First-principles data

HfPt5Ge in P4/mmm; r2SCAN; interband ε2 (3 eV): 22; interband ε2 (5 eV): 9.9
Fm-3m PbTe(100) on R-3m RbLaSe2(10-14); r2SCAN+rVV10; work of separation: 0.680 J/m²; shortest distance across: 3.00 Å; interface dipole: 1.05 eV
LiNbO3-type TiZnO$_{3}$; r2SCAN; lattice thermal conductivity along a at 300 K by the Boltzmann equation in r2SCAN: 5.09 W/(m K); lattice thermal conductivity along b at 300 K by the Boltzmann equation in r2SCAN: 5.09 W/(m K); lattice thermal conductivity along c at 300 K by the Boltzmann equation in r2SCAN: 5.63 W/(m K); free path beyond which half of the heat is carried at 300 K by the Boltzmann equation in r2SCAN: 33.4 nm; mean lattice thermal conductivity with one isotope of each element at 300 K by the Boltzmann equation in r2SCAN: 5.31 W/(m K); share of the heat-carrying phonons' scattering that is by four-phonon collisions at 300 K by the Boltzmann equation in r2SCAN: 12.0 %
Nb3C4 in Immm, on the lattice of Nb3B4; r2SCAN; mean distance to the nearest neighbour: 1.931 Å; mean distance from the C site to its first shell of neighbours: 2.094 Å